Task: estimate the r2SCAN with HSE06 band edges result for V2AlC on top of c-BN(001) (remark: this method failed its lab check).
Answer: electron injection barrier 2.90 eV and hole injection barrier 2.88 eV

Q: What does Boltzmann equation in PET-OMat, on a structure that the potential relaxed and DFT didn't give for GeV2O4 in Fd-3m, #227 (temperature: 300)?
A: The average lattice thermal conductivity at 300 K from the Boltzmann transport equation with a machine-learned potential is 32.63 W/(m K), the κph at 300 K along the most thermally conductive direction, from the BTE using a machine learning potential (MLP) is 32.63 W/(m K), the Boltzmann-transport lattice thermal conductivity κl along the poorest-conducting direction at 300 K from a machine-learned force field is 32.63 W/(m K), the κL,max/κL,min at 300 K (MLIP, BTE) is 1.00, the average lattice thermal conductivity without isotope scattering at 300 K from the Boltzmann transport equation with a machine-learned interatomic potential is 33.33 W/(m K) and the mean relative phonon linewidth at 300 K (BTE, machine-learning potential) is 0.56 %.

Task: estimate the r2SCAN meta-GGA result for Ca4Ga2Si5 in P2/m, #10.
Answer: plasma energy ħω_p 3.50 eV, root mean square (RMS) electron velocity on the Fermi surface 6.42 ×10⁵ m/s, ρ0λ product 27.0 ×10⁻¹⁶ Ω m², smallest principal plasma frequency 3.26 eV, maximum plasma frequency 3.90 eV and product of resistivity and electron mean free path along the most favourable axis 23.7 ×10⁻¹⁶ Ω m²

Q: What does r2SCAN meta-GGA give for the 99Ru Mössbauer spectrum of Y2Sc3Ru2 in C2/m, #12?
A: The isomer shift at Ru nuclei with respect to a metallic Ru absorber is 0.27 mm/s, the signed quadrupole coupling constant (QCC) of Ru is 0.43 mm/s, the principal EFG component Vzz at the Ru site is 5.50 ×10²¹ V/m² and the ruthenium electric field gradient (EFG) asymmetry parameter is 0.18.

Q: What does r2SCAN+rVV10 give for Sr2InGeSe5 in Cmc21?
A: The 4d-projected local density of states at the Fermi level per eV per strontium atom is 0.026, the 5s-projected local density of states at the Fermi level per eV per indium atom is 0.13, the 5p-projected local density of states at the Fermi level per eV per indium atom is 0.016, the 4s-projected local density of states at the Fermi level per eV per germanium atom is 0.090, the 4p-projected local density of states at the Fermi level per eV per germanium atom is 0.048 and the 4p-projected local density of states at the Fermi level per eV per selenium atom is 0.052.

Q: What does HSE06 hybrid DFT give for LaPtIn3 in I4mm, #107?
A: The lowest optical-branch frequency at the BZ center (negative for an imaginary mode) is 36.25 cm⁻¹.

Q: What does r2SCAN+rVV10 with HSE06 band edges give for v_Ag in AgVO3·H2O in Pnma, #62 (remark: further charges may be stable)?
A: The unpaired-electron count n_unp at a net charge of 0 is 1 and the unpaired-electron count n_unp at a net charge of -1 is 0.00.

Task: estimate the PBEsol+SOC result for Ag2FeSe2O6 in R-3m, #166 (remark: not the ground state).
Answer: magnetization M 0.4 μB/atom